Simulation summary

crystal & symmetry & system & theory & remark & result \\
\hline
Bi2CuScS5 & Cmc21 & holes & r2SCAN+SOC & The undoped crystal's own electrons and holes change the coefficient by 10 μV/K or more up to 10¹⁸ per cm³ at 600 K and up to 10¹⁹ at 900 K, and the second set's often at heavier doping and lower temperature too. Those values, of which some even have their sign reversed, hang on the gap, and on giving electrons and holes the same relaxation time. r2SCAN usually makes a gap too narrow & peak thermoelectric power factor per relaxation time at 300 K 7.0 ×10¹⁰ W/(m K² s); peak thermoelectric power factor per relaxation time at 600 K 13 ×10¹⁰ W/(m K² s); peak thermoelectric power factor per relaxation time at 900 K 22 ×10¹⁰ W/(m K² s) \\
ordered Ba$_{0.5}$Sr$_{0.5}$S & #166 & mobile electrons & r2SCAN+SOC & - & peak thermoelectric power factor per relaxation time at 300 K 11 ×10¹⁰ W/(m K² s); peak thermoelectric power factor per relaxation time at 600 K 29 ×10¹⁰ W/(m K² s); peak thermoelectric power factor per relaxation time at 900 K 53 ×10¹⁰ W/(m K² s) \\
LaAuGe & #186 & mobile electrons & r2SCAN+SOC & The undoped crystal's own electrons and holes change the coefficient by 10 μV/K or more up to 10²¹ per cm³ at 300 K, up to 10²¹ at 600 K and up to 10²¹ at 900 K, and the second set's often at heavier doping and lower temperature too. Those values hang on the overlap, and on giving electrons and holes the same relaxation time. r2SCAN can close a real gap & peak thermoelectric power factor per relaxation time at 300 K 1.6 ×10¹⁰ W/(m K² s); peak thermoelectric power factor per relaxation time at 600 K 5.4 ×10¹⁰ W/(m K² s); peak thermoelectric power factor per relaxation time at 900 K 7.4 ×10¹⁰ W/(m K² s) \\
Cs2Pd3Se4 & Fmmm & electrons & r2SCAN+SOC & The undoped crystal's own electrons and holes change the coefficient by 10 μV/K or more up to 10¹⁸ per cm³ at 900 K, and the second set's often at heavier doping and lower temperature too. Those values hang on the gap, and on giving electrons and holes the same relaxation time. r2SCAN usually makes a gap too narrow. HSE06 gives these bands a gap of 1.80 eV & peak thermoelectric power factor per relaxation time at 300 K 23 ×10¹⁰ W/(m K² s); peak thermoelectric power factor per relaxation time at 600 K 38 ×10¹⁰ W/(m K² s); peak thermoelectric power factor per relaxation time at 900 K 41 ×10¹⁰ W/(m K² s) \\
Na$_5$CuO$_2$S & #123 & mobile electrons & HSE06+SOC & - & maximum power factor per unit relaxation time (PF/τ) for Seebeck magnitudes ≥ 100 μV/K at 300 K 3.0 ×10¹⁰ W/(m K² s); maximum power factor per unit relaxation time (PF/τ) for Seebeck magnitudes ≥ 100 μV/K at 600 K 12 ×10¹⁰ W/(m K² s) \\
AgBiZrS$_4$ & #74 & p-type conduction & r2SCAN+SOC & The undoped crystal's own electrons and holes change the coefficient by 10 μV/K or more up to 10¹⁸ per cm³ at 900 K, and the second set's often at heavier doping and lower temperature too. Those values hang on the gap, and on giving electrons and holes the same relaxation time. r2SCAN usually makes a gap too narrow. HSE06 gives these bands a gap of 1.32 eV & peak thermoelectric power factor per relaxation time at 300 K 11 ×10¹⁰ W/(m K² s); peak thermoelectric power factor per relaxation time at 600 K 26 ×10¹⁰ W/(m K² s); peak thermoelectric power factor per relaxation time at 900 K 35 ×10¹⁰ W/(m K² s) \\
Ca$_3$SiN$_3$F & #15 & p-type conduction & r2SCAN+SOC & - & peak thermoelectric power factor per relaxation time at 900 K 12 ×10¹⁰ W/(m K² s) \\
tetragonal Rb$_2$KScF$_6$ & - & mobile electrons & r2SCAN+SOC & - & peak thermoelectric power factor per relaxation time at 300 K 3.1 ×10¹⁰ W/(m K² s); peak thermoelectric power factor per relaxation time at 600 K 6.9 ×10¹⁰ W/(m K² s); peak thermoelectric power factor per relaxation time at 900 K 9.8 ×10¹⁰ W/(m K² s) \\
Rb$_2$AgNbS$_4$ & #70 & p-type conduction & r2SCAN+SOC & - & peak thermoelectric power factor per relaxation time at 300 K 12 ×10¹⁰ W/(m K² s); peak thermoelectric power factor per relaxation time at 600 K 27 ×10¹⁰ W/(m K² s); peak thermoelectric power factor per relaxation time at 900 K 37 ×10¹⁰ W/(m K² s) \\
rock-salt PrN & - & p-type conduction & HSE06 hybrid DFT & - & peak thermoelectric power factor per relaxation time at 300 K 37 ×10¹⁰ W/(m K² s); peak thermoelectric power factor per relaxation time at 600 K 120 ×10¹⁰ W/(m K² s); peak thermoelectric power factor per relaxation time at 900 K 210 ×10¹⁰ W/(m K² s) \\
Nb$_2$Ru$_3$Sn$_2$ & #160 & p-type conduction & r2SCAN+SOC & The undoped crystal's own electrons and holes change the coefficient by 10 μV/K or more up to 10¹⁸ per cm³ at 300 K, up to 10¹⁹ at 600 K and up to 10²⁰ at 900 K, and the second set's often at heavier doping and lower temperature too. Those values, of which some even have their sign reversed, hang on the gap, and on giving electrons and holes the same relaxation time. HSE06 gives these bands a gap of 0.69 eV & peak thermoelectric power factor per relaxation time at 300 K 14 ×10¹⁰ W/(m K² s); peak thermoelectric power factor per relaxation time at 600 K 37 ×10¹⁰ W/(m K² s); peak thermoelectric power factor per relaxation time at 900 K 62 ×10¹⁰ W/(m K² s) \\
NaGeTaO5 & C2/c & electrons & r2SCAN+SOC & - & peak thermoelectric power factor per relaxation time at 300 K 4.6 ×10¹⁰ W/(m K² s); peak thermoelectric power factor per relaxation time at 600 K 14 ×10¹⁰ W/(m K² s); peak thermoelectric power factor per relaxation time at 900 K 26 ×10¹⁰ W/(m K² s) \\